Simulation summary

* SrRhGe in No. 129: r2SCAN+rVV10 (ρλ)_max (worst transport axis) 23.9 ×10⁻¹⁶ Ω m²
* CuAlGeSe4 in No. 82: HSE06 computed band-gap energy 2.06 eV; vs lab value: CuAlGeSe4 (tetragonal): band gap 2.25 eV
* Rb2PbBr3Cl in No. 71: r2SCAN+rVV10 rubidium 4p occupation number per atom 6.0, centroid of the occupied Rb 4p PDOS (E_VBM = 0) -10.65 eV, lead 6s occupation number per atom 1.9, centroid of the occupied Pb 6s PDOS (E_VBM = 0) -6.70 eV, lead 6p occupation number per atom 1.4, bromine 4p occupation number per atom 5.6
* C8H10N14O4 in P-1, +2% biaxial strain in the (001) plane, other dimensions held: r2SCAN+D4 m_h* (harmonic average over directions) 2.119 m0
* Sr3ScSn6 in No. 167: r2SCAN average partial charge on strontium by Bader partitioning 1.33 e, average partial charge on scandium by Bader partitioning 1.45 e, average partial charge on tin by Bader partitioning -0.91 e
* Ba2CaPd3O6(001) surface in No. 69, top layer a half layer of Ba, then 2 O, from the bulk band edges: HSE06 surface electron affinity χ -0.13 eV
* Cu2ZnGeS1.5Se2.5 in No. 121, chemically disordered alloy: r2SCAN mixing enthalpy 7.0 meV atom⁻¹, enthalpic interaction parameter 0.060 eV per shared site, crystallographic density D_x 5.17 g/cm^3, relative excess volume V^E/V_Vegard -0.1 %
* Ca2AgBiS4 in No. 42: r2SCAN C11 100 GPa, C12 27.0 GPa, C13 38.5 GPa, C22 105 GPa, C23 25.1 GPa, C33 91.1 GPa